Calculated properties

## Cu₂HgO₄ (I4₁/a), mercury vacancy
r²SCAN with HSE06 band edges results
remark: further charges may be stable
classical barrier for nonradiative electron capture in the +2 charge state: 0.01 eV